Simulation summary

With r2SCAN, we obtain for LaRuIrGa2 [No. 119] an unscreened Drude plasma energy of 2.54 eV, a ħω of the lowest plasmon of 13.79 eV, a solar absorptance at zero transmittance of 43 %, a T_lum (film thickness 10 nm) of 25 %, a bandwidth of hyperbolic dispersion of 0.00 eV and a mean interband ε″ (800–2500 nm) of 41.
Calculations on TlFeOsO6 [P312] with r²SCAN+U yield an unscreened Drude plasma energy of 1.65 eV, a smallest eigenvalue of the unscreened plasma frequency tensor of 1.53 eV, a ħω of the lowest plasmon of 10.40 eV, a solar absorptance at zero transmittance of 70 %, a T_lum (film thickness 10 nm) of 52 % and a bandwidth of hyperbolic dispersion of 0.00 eV.
With r2SCAN, we obtain for LaRh3Bi2 [No. 11] an unscreened Drude plasma energy of 3.63 eV, a smallest eigenvalue of the unscreened plasma frequency tensor of 2.37 eV, a ħω of the lowest plasmon of 11.60 eV, a Q_LSP (−ε′/ε″) at 633 nm of 0.05, a solar absorptance at zero transmittance of 46 % and a T_lum (film thickness 10 nm) of 34 %.
With r2SCAN, we obtain for Hf3TiC2Se2 [No. 156] an unscreened Drude plasma energy of 2.83 eV, a smallest eigenvalue of the unscreened plasma frequency tensor of 2.15 eV, a ħω of the lowest plasmon of 21.05 eV, a Q_LSP (−ε′/ε″) at 633 nm of 0.16, a solar absorptance at zero transmittance of 49 % and a T_lum (film thickness 10 nm) of 44 %.
Calculations on BaSr2RhIn [No. 123] with r2SCAN yield an unscreened Drude plasma energy of 3.06 eV, a smallest eigenvalue of the unscreened plasma frequency tensor of 2.58 eV, a ħω of the lowest plasmon of 8.47 eV, a Q_LSP (−ε′/ε″) at 633 nm of 0.11, a solar absorptance at zero transmittance of 52 % and a T_lum (film thickness 10 nm) of 44 %.
Calculations on Ta2VMn [No. 123] with r2SCAN yield an unscreened Drude plasma energy of 4.89 eV, a smallest eigenvalue of the unscreened plasma frequency tensor of 4.49 eV, a ħω of the lowest plasmon of 20.98 eV, a solar absorptance at zero transmittance of 40 %, a T_lum (film thickness 10 nm) of 19 % and a bandwidth of hyperbolic dispersion of 0.00 eV.
Calculations on Ba2CuGa4Ge3 [P-4m2] with r2SCAN yield an unscreened Drude plasma energy of 3.49 eV, a smallest eigenvalue of the unscreened plasma frequency tensor of 1.36 eV, a ħω of the lowest plasmon of 12.39 eV, a Q_LSP (−ε′/ε″) at 633 nm of 0.09, a solar absorptance at zero transmittance of 40 % and a T_lum (film thickness 10 nm) of 21 %.
With r2SCAN, we obtain for Sc8Ag2Zn [No. 12] an unscreened Drude plasma energy of 0.96 eV, a smallest eigenvalue of the unscreened plasma frequency tensor of 0.76 eV, a ħω of the lowest plasmon of 12.54 eV, a Q_LSP (−ε′/ε″) at 633 nm of 0.13, a solar absorptance at zero transmittance of 45 % and a T_lum (film thickness 10 nm) of 33 %.